Computed values

α-quartz germanium oxide in P3121, trigonal was studied in DFT (r2SCAN), where its conventional cell volume (9 atoms) equals 122.3 Å³ and its volume per atom equals 13.59 Å³. Within DFT (PBE), silver vanadium oxide in C2/m, monoclinic is found to have a cell volume (34 atoms) of 596.7 Å³. BiLiPb in P4/nmm, tetragonal was studied in DFT (PBEsol), where its cell volume V (6 atoms) equals 157.9 Å³ and its volume per atom equals 26.31 Å³. O11P2SiSn2Tl4 in P21, monoclinic was studied in r2SCAN+rVV10, where its cell volume (40 atoms) equals 711.6 Å³ and its volume per atom equals 17.79 Å³. Al2C3Zr5 in R-3m, rhombohedral was studied in PET-OMat-S (machine-learned potential), where its unit cell volume (hexagonal axes, Z = 3) equals 497.0 Å³. Within DFT (LDA), elemental iron in I4/mmm, tetragonal (remark: doubtful: it relaxed to a cell whose proportions differ from the given one's by over 8%) is found to have a cell volume V of 19.24 Å³ and a number of atoms in the cell of 2. LaCu5Si3 in Cmcm was studied in DFT (PBEsol), where its unit cell volume (Z = 4) equals 534.6 Å³. Hf2P3Sc in Pnma, orthorhombic was studied in DFT (r2SCAN), where its volume of the unit cell equals 433.2 Å³ and its number of atoms in the cell equals 24. BiOSbSr4 in I4mm, tetragonal was studied in r2SCAN-L, where its conventional cell volume (Z = 2) equals 437.1 Å³ and its volume per atom equals 31.22 Å³. Au3InSc2 in P-3m1, trigonal was studied in DFT (r2SCAN), where its unit cell volume equals 231.9 Å³ and its number of formula units Z equals 2. Within DFT (LDA), CaTaO3 in Pm-3m is found to have a cell volume V (5 atoms) of 61.33 Å³. Ga3InSe4 in P3m1, trigonal was studied in PBE+D3(BJ), where its unit cell volume equals 410.0 Å³ and its number of atoms in the cell equals 16. Within TPSS, CaGaTiZn in F-43m, cubic is found to have a conventional cell volume (Z = 4) of 305.1 Å³. Within optPBE-vdW, MoRu3Al2 in P4/mmm is found to have a conventional cell volume (Z = 1) of 84.60 Å³ and a volume per atom of 14.10 Å³. Within r2SCAN+SOC, nickel monoboride in I41/amd, tetragonal is found to have a unit cell volume (Z = 8) of 126.6 Å³. Within DFT (r2SCAN), NbTaW in Cmcm, orthorhombic is found to have a unit cell volume (Z = 4) of 206.8 Å³.